crystal, symmetry, method, lowest optical phonon frequency at Γ (imaginary shown as negative) [cm-1]
Sr2ZnI6, "C2/m, #12", rVV10, -68.83